Cs1 Dy1 S2 (P6$_{3}$/mmc)
functional: HSE06
remark: other calculations of this phase find no net moment
magnetic moment: 5.0 μB per formula unit

Al2 Re1 (P6$_{2}$22)
functional: r²SCAN
total spin moment: 0.00 μB per formula unit

cubic CoSe2 (Pa-3)
functional: GGA-PBEsol
magnetic moment: 0.02 μB per formula unit

Si6 Sr1 Y2 (I4$_{1}$/amd)
functional: r²SCAN
magnetic moment per formula unit: 0.00 μB

NaCrWS4 (P2/m)
functional: GGA-PBE
remark: another spin order may be lower
total magnetic moment: 1.67 μB/formula unit

Ag1 Cl6 Cr1 Tl2 (C2/m)
functional: HISS
remark: other calculations of this phase find no net moment
total magnetic moment: 3.0 μB/formula unit

Co1 Mn1 Ru2 (I4/mmm)
functional: r²SCAN
remark: not the ground state
total magnetic moment per formula unit: 2.93 μB

Fe3 Se1 (Cmcm)
functional: PBEsol+SOC
remark: another spin order may be lower
magnetic moment per formula unit: 7.92 μB

CuCr4FeS8 (F-43m)
functional: revPBE
magnetic moment: 7.10 μB per formula unit

Al1 B2 (P6/mmm)
functional: r2SCAN+rVV10
magnetic moment: 0.00 μB/formula unit

Co1 Mg1 O2 (P4/mmm)
functional: LDA
remark: not the ground state
net moment per formula unit: 2.21 μB

BaNd2NiO5 (Immm)
functional: r2SCAN+U
remark: 4f moments left out
total spin moment: 0.00 μB/formula unit

Bi2 Cu1 O12 Se4 (P2$_{1}$/c)
functional: r2SCAN+U
total magnetic moment per formula unit: 1.00 μB

SrCuMnGe2 (C2)
functional: LDA
remark: not the ground state
total spin moment: 2.17 μB per formula unit

PuCd3 (Pm-3m)
functional: GGA-PBEsol
remark: not the ground state
total spin moment per formula unit: 0.00 μB

Al1 Cu1 P4 (P2$_{1}$/c)
functional: r²SCAN
magnetic moment: 0.00 μB per formula unit

B3 O6 Y1 (Pbcn)
functional: r2SCAN+rVV10
magnetic moment: 0.00 μB/formula unit

Mn3 Te3 Tl1 (P6$_{3}$/m)
functional: HSE06
remark: another spin order may be lower
magnetic moment: 3.70 μB/formula unit

Ga1 In3 O6 (R3)
functional: r²SCAN
total spin moment: 0.00 μB per formula unit

Co7 F16 Na1 (C2)
functional: r2SCAN+U
total magnetic moment per formula unit: 4.00 μB

CsLiZnTe2 (I-4m2)
functional: r2SCAN+rVV10
net magnetisation per formula unit: 0.00 Bohr magnetons

Sb3 Te7 (I4/mmm)
functional: r2SCAN+rVV10
magnetic moment: 0.00 μB/formula unit

Ba2 Cu1 Mo1 Se6 (I4/m)
functional: AM05
remark: another spin order may be lower
total magnetic moment: 1.28 μB/formula unit

Fe2Cu (C2/m)
functional: r²SCAN
remark: the magnetic order is undecided
total spin moment per formula unit: 5.3 μB